Simulation summary

[r2SCAN+SOC] BaMg2Ti2O7 (Imm2), electrons: 600 K Seebeck coefficient when doped to 1e+18 carriers per cubic centimeter = -752 μV K⁻¹, 600 K Seebeck coefficient when doped to 1e+19 carriers per cubic centimeter = -554 μV K⁻¹, 600 K Seebeck coefficient when doped to 1e+20 carriers per cubic centimeter = -355 μV K⁻¹, 600 K Seebeck coefficient when doped to 1e+21 carriers per cubic centimeter = -158 μV K⁻¹
[HSE06+SOC] LiBaAlF6 (P21/c), mobile electrons: 600 K Seebeck coefficient when doped to 1e+18 carriers per cubic centimeter = -509 μV K⁻¹, 600 K Seebeck coefficient when doped to 1e+19 carriers per cubic centimeter = -313 μV K⁻¹, 600 K Seebeck coefficient when doped to 1e+20 carriers per cubic centimeter = -136 μV K⁻¹
[HSE06] Tm2NiAs2 (P63/mmc), hole-type charge carriers: 600 K Seebeck coefficient when doped to 1e+18 carriers per cubic centimeter = -22 μV K⁻¹, 600 K Seebeck coefficient when doped to 1e+19 carriers per cubic centimeter = -21 μV K⁻¹, 600 K Seebeck coefficient when doped to 1e+20 carriers per cubic centimeter = -19 μV K⁻¹, 600 K Seebeck coefficient when doped to 1e+21 carriers per cubic centimeter = 3 μV K⁻¹
[r2SCAN+SOC] SrLaI4 (C2/c), hole-type charge carriers (remark: The undoped crystal's own electrons and holes change the coefficient by 10 μV/K or more up to 10²⁰ per cm³ at 300 K, up to 10²⁰ at 600 K and up to 10²⁰ at 900 K, and the second set's often at heavier doping and lower temperature too. Those values hang on the overlap, and on giving electrons and holes the same relaxation time. r2SCAN can close a real gap): 600 K Seebeck coefficient when doped to 1e+18 carriers per cubic centimeter = 13 μV K⁻¹, 600 K Seebeck coefficient when doped to 1e+19 carriers per cubic centimeter = 14 μV K⁻¹, 600 K Seebeck coefficient when doped to 1e+20 carriers per cubic centimeter = 21 μV K⁻¹, 600 K Seebeck coefficient when doped to 1e+21 carriers per cubic centimeter = 1 μV K⁻¹
[HSE06+SOC] Ba2SrCa3Te6 (C2/m), hole-type charge carriers: 600 K Seebeck coefficient when doped to 1e+18 carriers per cubic centimeter = 545 μV K⁻¹, 600 K Seebeck coefficient when doped to 1e+19 carriers per cubic centimeter = 349 μV K⁻¹, 600 K Seebeck coefficient when doped to 1e+20 carriers per cubic centimeter = 169 μV K⁻¹, 600 K Seebeck coefficient when doped to 1e+21 carriers per cubic centimeter = 47 μV K⁻¹
[r2SCAN+SOC] yttrium orthoscandate (Imma), mobile electrons: 600 K Seebeck coefficient when doped to 1e+18 carriers per cubic centimeter = -563 μV K⁻¹, 600 K Seebeck coefficient when doped to 1e+19 carriers per cubic centimeter = -367 μV K⁻¹, 600 K Seebeck coefficient when doped to 1e+20 carriers per cubic centimeter = -186 μV K⁻¹, 600 K Seebeck coefficient when doped to 1e+21 carriers per cubic centimeter = -90 μV K⁻¹
[HSE06+SOC] jadeite (NaAlSi2O6) (C2/c), holes: 600 K Seebeck coefficient when doped to 1e+18 carriers per cubic centimeter = 838 μV K⁻¹, 600 K Seebeck coefficient when doped to 1e+19 carriers per cubic centimeter = 639 μV K⁻¹, 600 K Seebeck coefficient when doped to 1e+20 carriers per cubic centimeter = 442 μV K⁻¹, 600 K Seebeck coefficient when doped to 1e+21 carriers per cubic centimeter = 251 μV K⁻¹
[r2SCAN+SOC] KAs4O6I (P6/mmm), mobile electrons: 600 K Seebeck coefficient when doped to 1e+18 carriers per cubic centimeter = -622 μV K⁻¹, 600 K Seebeck coefficient when doped to 1e+19 carriers per cubic centimeter = -425 μV K⁻¹, 600 K Seebeck coefficient when doped to 1e+20 carriers per cubic centimeter = -238 μV K⁻¹, 600 K Seebeck coefficient when doped to 1e+21 carriers per cubic centimeter = -89 μV K⁻¹